Formula, Space group, Theory, Result, measured
HfTaSb, "I4/mmm, tetragonal", r²SCAN, elastic shear modulus 41.6 GPa; E 114 GPa; Poisson's ratio ν 0.37; crystallographic density D_x 12.8 g cm⁻³; K 139 GPa; universal elastic anisotropy (A_U) 6.0, -
Y7Fe2Te2, "Imm2, orthorhombic", r²SCAN, elastic shear modulus 34.1 GPa; E 85.3 GPa; Poisson's ratio ν 0.25; crystallographic density D_x 5.47 g cm⁻³; K 57.0 GPa; universal elastic anisotropy (A_U) 0.17, -
V5MoSi2, "P-4m2, tetragonal", r²SCAN, elastic shear modulus 101 GPa; E 262 GPa; Poisson's ratio ν 0.30; crystallographic density D_x 6.46 g cm⁻³; K 218 GPa; universal elastic anisotropy (A_U) 0.02, -
Cd2Cr3IrS8, "R-3m, rhombohedral", r²SCAN, elastic shear modulus 35 GPa; E 94 GPa, -
Rb2S5 (dirubidium pentasulfide), "P2_12_12_1, orthorhombic", r2SCAN+rVV10, elastic shear modulus 8 GPa; E 21 GPa, -
Na6HgCl8, Fm-3m, r²SCAN, elastic shear modulus 13.4 GPa; E 33.6 GPa; Poisson's ratio ν 0.25; crystallographic density D_x 2.92 g cm⁻³; K 22.8 GPa; universal elastic anisotropy (A_U) 0.19, -
Ba2VS3F2, "Pnma, orthorhombic", r²SCAN, elastic shear modulus 21.6 GPa; E 55.9 GPa; Poisson's ratio ν 0.29; crystallographic density D_x 4.14 g cm⁻³; K 43.4 GPa; universal elastic anisotropy (A_U) 0.42, -
YIr3B, "Pm-3m, cubic", r²SCAN, elastic shear modulus 115 GPa; E 297 GPa, -
MgHgGe2P4, I-4, r2SCAN+rVV10, elastic shear modulus 37 GPa; E 96 GPa, -
ZnO (zinc monoxide), -, r²SCAN, elastic shear modulus 42 GPa; E 115 GPa, "shear modulus = 47 GPa, Young's modulus = 124 GPa (298 K)"
Bi2In7Se12, "R-3m, rhombohedral", r2SCAN+rVV10, elastic shear modulus 14 GPa; E 36 GPa, -
Mg4MnN4, "P-1, triclinic", r²SCAN, elastic shear modulus 60.6 GPa; E 158 GPa; Poisson's ratio ν 0.30; crystallographic density D_x 3.37 g cm⁻³; K 132 GPa; universal elastic anisotropy (A_U) 0.83, -
MgPd6Si4, P-6m2, r²SCAN, elastic shear modulus 40.9 GPa; E 113 GPa; Poisson's ratio ν 0.39; crystallographic density D_x 7.84 g cm⁻³; K 163 GPa; universal elastic anisotropy (A_U) 2.3, -
Nb4SiSe8, "R3m, rhombohedral", r²SCAN, elastic shear modulus 40.3 GPa; E 101 GPa; Poisson's ratio ν 0.26; crystallographic density D_x 5.97 g cm⁻³; K 70.0 GPa; universal elastic anisotropy (A_U) 0.04, -
YZrW4, "F-43m, cubic", r²SCAN, elastic shear modulus 70.2 GPa; E 188 GPa; Poisson's ratio ν 0.34; crystallographic density D_x 13.2 g cm⁻³; K 197 GPa; universal elastic anisotropy (A_U) 0.11, -
MgBeSi2P4, "I-4, tetragonal", r²SCAN, elastic shear modulus 51.6 GPa; E 130 GPa; Poisson's ratio ν 0.25; crystallographic density D_x 2.36 g cm⁻³; K 88.0 GPa; universal elastic anisotropy (A_U) 0.43, -
ordered Hf0.5Ti1.5N, "P-3m1, trigonal", r²SCAN, elastic shear modulus 86.7 GPa; E 224 GPa; Poisson's ratio ν 0.29; crystallographic density D_x 7.35 g cm⁻³; K 179 GPa; universal elastic anisotropy (A_U) 3.6, -
Zn2TiF8, "C2/m, monoclinic", r²SCAN, elastic shear modulus 28.5 GPa; E 76.2 GPa; Poisson's ratio ν 0.34; crystallographic density D_x 4.24 g cm⁻³; K 73.6 GPa; universal elastic anisotropy (A_U) 2.5, -
InV2O5, "Cmcm, orthorhombic", r2SCAN+U, elastic shear modulus 65.1 GPa; E 174 GPa; Poisson's ratio ν 0.33; crystallographic density D_x 5.08 g cm⁻³; K 172 GPa; universal elastic anisotropy (A_U) 0.32, -
La4ON3, "Pm-3m, cubic", r²SCAN, elastic shear modulus 71.9 GPa; E 183 GPa; Poisson's ratio ν 0.27; crystallographic density D_x 7.00 g cm⁻³; K 134 GPa; universal elastic anisotropy (A_U) 0.02, -
Mo3S7Cl4, "P2_1/c, monoclinic", r2SCAN+rVV10, elastic shear modulus 8 GPa; E 22 GPa, -
Ag5Cr2F12, "C2/m, monoclinic", r²SCAN, elastic shear modulus 12 GPa; E 34 GPa, -
huntite CaMg3(CO3)4, -, r2SCAN+rVV10, elastic shear modulus 48 GPa; E 125 GPa, -
K2MoO4 (potassium orthomolybdate), "Fd-3m, cubic", r²SCAN, elastic shear modulus 22 GPa; E 57 GPa, -
SrCa2LaS4, "P2/m, monoclinic", r²SCAN, elastic shear modulus 40.5 GPa; E 100 GPa; Poisson's ratio ν 0.24; crystallographic density D_x 3.66 g cm⁻³; K 63.6 GPa; universal elastic anisotropy (A_U) 0.63, -
Hf2Ti3In2, "C2/m, monoclinic", r²SCAN, elastic shear modulus 44.0 GPa; E 115 GPa; Poisson's ratio ν 0.31; crystallographic density D_x 8.67 g cm⁻³; K 101 GPa; universal elastic anisotropy (A_U) 1.9, -
PrMnGe, "P4/nmm, tetragonal", r²SCAN, elastic shear modulus 52.0 GPa; E 126 GPa; Poisson's ratio ν 0.21; crystallographic density D_x 6.72 g cm⁻³; K 73.8 GPa; universal elastic anisotropy (A_U) 0.12, -
WMoSeS3, P-6m2, r2SCAN+rVV10, elastic shear modulus 40.1 GPa; E 97.5 GPa; Poisson's ratio ν 0.22; crystallographic density D_x 6.73 g cm⁻³; K 40.3 GPa; universal elastic anisotropy (A_U) 5.5, -
Rh3IrPt12, "P4/mmm, tetragonal", r²SCAN, elastic shear modulus 85.3 GPa; E 230 GPa; Poisson's ratio ν 0.35; crystallographic density D_x 19.8 g cm⁻³; K 258 GPa; universal elastic anisotropy (A_U) 0.26, -
12R-Ba4ZrRu3O12, -, r²SCAN, elastic shear modulus 45.2 GPa; E 122 GPa; Poisson's ratio ν 0.35; crystallographic density D_x 6.70 g cm⁻³; K 131 GPa; universal elastic anisotropy (A_U) 2.1, -
PbMgCdO4, P4122, r2SCAN+rVV10, elastic shear modulus 43 GPa; E 117 GPa, -
YNi4Cu, Cmmm, r²SCAN, elastic shear modulus 70.6 GPa; E 184 GPa; Poisson's ratio ν 0.30; crystallographic density D_x 7.97 g cm⁻³; K 154 GPa, -